First-principles data

Calculations on MnCa4N4 (Pnma) with DFT (r2SCAN) yield a B/G of 1.74, a longitudinal sound velocity vL of 6.37 km/s, a transverse acoustic velocity of 3.64 km/s, a mean acoustic wave velocity of 4.04 km/s, a Debye temperature θD of 475 K and a minimum lattice thermal conductivity of 1.2 W/(m K).
Calculations on holes in Zr2Ni2GaSb (I-42d) with HSE06+SOC yield a highest power factor normalised by the relaxation time at 300 K of 22 ×10¹⁰ W/(m K² s), a highest power factor normalised by the relaxation time at 600 K of 47 ×10¹⁰ W/(m K² s) and a highest power factor normalised by the relaxation time at 900 K of 61 ×10¹⁰ W/(m K² s).